Simulation summary

Crystal & Symmetry & Method & Smallest direct gap from eigenvalue self-consistent GW0 [eV] \\
\hline
Mg$_{2}$VN$_{3}$ & Cc, #9 & evGW0 from r2SCAN & 4.11 \\
Mg4ZnO5 & I4/m & evGW0 from r2SCAN & 7.25 \\